Calculated properties

Within r²SCAN, ordered Ge0.25Si0.75O2 (P3221) is found to have an a-axis lattice thermal conductivity at room temperature (r2SCAN, phonon BTE) of 3.25 W/m·K, a phonon thermal conductivity along b at room temperature from r²SCAN Boltzmann transport calculations of 3.25 W/m·K, a r2SCAN BTE lattice thermal conductivity along c at room temperature of 7.43 W/m·K, a thermal-conductivity-weighted median phonon mean free path at room temperature from r2SCAN BTE calculations of 38.4 nm, a mean κ_lat at room temperature with no phonon–isotope scattering (r2SCAN phonon BTE) of 4.71 W/m·K and a four-phonon scattering rate of heat-carrying phonons normalized to their total rate at room temperature (Boltzmann equation, r2SCAN functional) of 28.8 %.
SrO3 (Aea2) was studied in r²SCAN, where its a-axis lattice thermal conductivity at room temperature (r2SCAN, phonon BTE) equals 2.50 W/m·K, its phonon thermal conductivity along b at room temperature from r²SCAN Boltzmann transport calculations equals 2.64 W/m·K, its r2SCAN BTE lattice thermal conductivity along c at room temperature equals 2.20 W/m·K, its thermal-conductivity-weighted median phonon mean free path at room temperature from r2SCAN BTE calculations equals 9.7 nm, its mean κ_lat at room temperature with no phonon–isotope scattering (r2SCAN phonon BTE) equals 2.45 W/m·K and its four-phonon scattering rate of heat-carrying phonons normalized to their total rate at room temperature (Boltzmann equation, r2SCAN functional) equals 32.9 %.
Li4Sc2O5 (Cmmm) was studied in r²SCAN, where its a-axis lattice thermal conductivity at room temperature (r2SCAN, phonon BTE) equals 6.74 W/m·K, its phonon thermal conductivity along b at room temperature from r²SCAN Boltzmann transport calculations equals 5.75 W/m·K, its r2SCAN BTE lattice thermal conductivity along c at room temperature equals 6.74 W/m·K, its thermal-conductivity-weighted median phonon mean free path at room temperature from r2SCAN BTE calculations equals 50.2 nm, its mean κ_lat at room temperature with no phonon–isotope scattering (r2SCAN phonon BTE) equals 6.44 W/m·K and its four-phonon scattering rate of heat-carrying phonons normalized to their total rate at room temperature (Boltzmann equation, r2SCAN functional) equals 14.9 %.
Cu2HgSnSeS3 (Cm) was studied in r²SCAN (remark: without scattering by electrons), where its a-axis lattice thermal conductivity at room temperature (r2SCAN, phonon BTE) equals 1.91 W/m·K, its phonon thermal conductivity along b at room temperature from r²SCAN Boltzmann transport calculations equals 1.98 W/m·K, its r2SCAN BTE lattice thermal conductivity along c at room temperature equals 1.56 W/m·K, its mean κ_lat at room temperature with no phonon–isotope scattering (r2SCAN phonon BTE) equals 1.78 W/m·K and its lattice thermal conductivity along the most conductive direction at room temperature (BTE, r2SCAN) equals 1.98 W/m·K.